DFT results

Compound & Symmetry & System & Method & Remark & Result \\
\hline
Ba$_4$F$_{10}$Sn & I4/m & (101)-oriented surface, film thickness 10.3 Å & DFT (r2SCAN) & - & surface energy σ 0.55 J m⁻² \\
Ba$_2$NaO & Cmme & - & r²SCAN+rVV10 & - & real part of the dielectric constant at a wavelength of 633 nm -2.9; absorptive part ε$_2$ of the complex permittivity for 633 nm light 2.1 \\
Cu$_2$STe$_2$Zr & C2/m & - & DFT (r2SCAN) & - & constant-volume specific heat capacity at 298 K 0.280 J/(g K) \\
Cd$_2$HgSSe$_3$Zn & Cm & - & DFT (r2SCAN) & - & heat of formation -0.66 eV atom⁻¹ \\
Cu$_2$Ti & Cmcm & (100)-oriented surface, film thickness 11.8 Å & DFT (r2SCAN) & - & density of electronic states g(E) within roughly 0.4 eV on either side of the Fermi level 0.903 states/eV per atom \\
Cd$_2$MgTe$_4$Zn & P3m1 & - & DFT (LDA) & - & theoretical E$_g$^dir 0.776 eV \\
L10 CdPd & - & - & LDA (VWN) & - & product of resistivity and electron mean free path in the ab plane 14.83 10⁻¹⁶ Ω m²; ρ × λ parallel to the c axis 8.343 10⁻¹⁶ Ω m² \\
norsethite BaC$_2$MgO$_6$ & R-3c & chlorine incorporated on the oxygen sublattice & r²SCAN with HSE06 band edges & further charges may be stable & ZPL position for hole capture by a center of charge 0 3.49 eV; reorganisation energy λ for hole capture by a centre of charge 0 2.78 eV; mean phonon energy ħω for hole capture at q = 0 65 meV; lower bound on the HR factor for hole capture at charge 0 42.7; classical nonradiative hole-trapping barrier (defect charge 0 before capture) 0.05 eV \\
Ag$_2$CuO$_6$Pt$_2$ & C2/m & - & DFT (r2SCAN) & - & single-crystal elastic constant C44 0.2 GPa; single-crystal elastic constant C55 7.4 GPa; single-crystal elastic constant C66 29.5 GPa; single-crystal elastic constant C15 -1.9 GPa; single-crystal elastic constant C25 3.1 GPa; single-crystal elastic constant C35 2.0 GPa \\
Br$_6$GeSnSr & P4$_2$nm & - & r²SCAN+rVV10 & - & mean Bader basin volume V$_{Bader}$ of Sr 19.7 Å³; mean Bader basin volume V$_{Bader}$ of Sn 23.5 Å³; mean Bader basin volume V$_{Bader}$ of Ge 17.7 Å³; mean Bader basin volume V$_{Bader}$ of Br 41.4 Å³ \\
Se$_3$Zr$_2$ & C2/c & - & DFT (r2SCAN) & - & Fermi-level DOS projected onto Zr 4d orbitals (per eV per Zr atom) 0.87; Fermi-level DOS projected onto Se 4p orbitals (per eV per Se atom) 0.13 \\
B$_2$Mo$_5$P & I4/mcm & - & DFT (r2SCAN) & - & average on-site harmonic force constant for molybdenum 211 N/m; average on-site harmonic force constant for boron 182 N/m; average on-site harmonic force constant for phosphorus 190 N/m \\
PbAs2O6 & P-31m & Si on As's site & r²SCAN with HSE06 band edges & further charges may be stable & luminescence band width at room temperature for capture of an electron by the defect with charge 0 0.74 eV \\
R-3m KHoS2(10-14) on P-3m1 SrMg2As2(0001) & - & - & r²SCAN+rVV10 & - & work per unit area to separate the interface into two free surfaces 0.79 J m⁻²; smallest cross-interface atomic separation 2.51 angstrom; interface dipole barrier -0.41 eV \\
Sc2PtZn16 & R3m & - & DFT (r2SCAN) & - & R(450 nm) 56 %; R(550 nm) 54 %; R(633 nm) 54 %; R(650 nm) 55 % \\
rock-salt SSr & - & oxygen incorporated on the sulfur sublattice & DD-RSH-CAM & - & (2+/0) defect level above the top of the valence band 0.90 eV; (2+/0) defect level below the bottom of the conduction band 3.37 eV \\
Ge$_4$Ho$_4$InNi$_2$ & C2/m & - & DFT (r2SCAN) & - & single-crystal elastic constant C44 74.7 GPa; single-crystal elastic constant C55 52.5 GPa; single-crystal elastic constant C66 71.8 GPa; single-crystal elastic constant C15 -13.1 GPa; single-crystal elastic constant C25 7.8 GPa; single-crystal elastic constant C35 2.8 GPa \\
Bi$_2$O$_6$TiZn & I4mm & - & r²SCAN+U & with spin-orbit coupling & formation energy ΔE$_{cp}$ relative to the most competing phases 51 meV per atom \\
Sr2CaBiN & P4/mmm & - & hybrid DFT (HSE06) & - & theoretical direct band gap 0.64 eV; theoretical E$_g$^SOC 0.21 eV; theoretical direct band gap with SOC 0.21 eV \\
AgAu$_2$PtSn$_6$ & P2$_1$/c & - & DFT (r2SCAN) & - & density of states at the Fermi energy 0.36 per eV per atom \\
MnRuSnTi & I-4m2 & - & DFT (r2SCAN) & - & mean Mn spin moment together with the spin it induces in its surroundings 4.08 μ_B \\
Hf$_3$Ni$_{12}$Ta & P4/mmm & - & DFT (r2SCAN) & - & interband contribution to ε$_2$ at 0.5 eV 13; interband contribution to ε$_2$ at 0.75 eV 12; interband contribution to ε$_2$ at 1 eV 14; interband contribution to ε$_2$ at 1.25 eV 18; interband contribution to ε$_2$ at 1.5 eV 35; interband contribution to ε$_2$ at 2 eV 41 \\
LaSe(100) (Fm-3m)/YF$_3$(010) (Pnma) interface & - & - & r²SCAN+rVV10 & this method failed a lab check: work of separation & work per unit area to separate the interface into two free surfaces 0.572 J m⁻² \\
Ag$_4$EuIn$_8$ & I4/mmm & - & DFT (r2SCAN) & - & occupation n_5d per Eu atom 1.7; centre of gravity of the occupied Eu 5d states with respect to the Fermi energy -2.75 eV; occupation n_4f per Eu atom 6.9; centre of gravity of the occupied Eu 4f states with respect to the Fermi energy -0.56 eV; occupation n_4d per Ag atom 9.8; centre of gravity of the occupied Ag 4d states with respect to the Fermi energy -5.48 eV \\
F$_6$PaPb & Fm-3m & - & DFT (r2SCAN) & - & m*$_{DOS}$ (electrons) 3.7 m_0; effective density of states in the conduction band at room temperature 1.8e+20 cm^-3; energy offset of the next same-spin conduction band 0.00 eV; E$_{CBM}$(opposite spin) − E$_{CBM}$ 0.31 eV; m*$_{DOS}$,h 30 m_0; hole effective density of states (Nv) at room temperature 4.2e+21 cm^-3 \\
Ag$_2$GaZn$_2$ & P4/mbm & - & DFT (r2SCAN) & - & density of states at the Fermi energy 0.25 per eV per atom \\
CuIrS$_4$Sn & Imma & at T = 600 K & DFT (r2SCAN) & - & median phonon MFP for thermal transport 40 nm; median group velocity v$_g$ of the heat carriers 2.6 km s⁻¹; median lifetime of heat-carrying phonons 15 ps \\
nickel-phosphorus glass (75 at.% Ni and 25 at.% P) & - & - & DFT (r2SCAN) & a learned potential made the glass & constant-volume specific heat (harmonic approximation, 500 K) 0.462 J/(g K); constant-volume specific heat (harmonic approximation, 600 K) 0.468 J/(g K) \\
K$_3$O$_9$Os$_2$Tm & P-3m1 & - & DFT (r2SCAN) & 4f levels left out & Fermi-level DOS including spin-orbit effects 0.24 per eV per atom \\
VCrCoPt & Pmmm & - & DFT (r2SCAN) & - & local magnetic moment on V -1.49 μ_B; local magnetic moment on Cr 2.79 μ_B; local magnetic moment on Co 1.45 μ_B; local magnetic moment on Pt 0.03 μ_B \\
Au$_2$HgS$_2$Se$_2$Si & C2 & - & PET-OMat-S (machine-learned potential) & - & lowest Γ-point phonon frequency excluding acoustic modes (imaginary reported as negative) 29.68 cm-1 \\
GeMn$_4$Se$_8$ & R-3m & - & DFT (r2SCAN) & - & incompressibility 39 GPa \\